Crystal, Space group, System, Theory, Result
Mg3Pd4In, I4/mmm, "(101) surface, ending in Mg over Pd, Mg, Pd and In", r²SCAN, electron work function 3.65 eV
Al1 Co1 Pt1 Sc1, F-43m, -, r²SCAN, average net Bader charge per Sc atom 1.58 e; average net Bader charge per Co atom -0.61 e; average net Bader charge per Pt atom -2.61 e; average net Bader charge per Al atom 1.64 e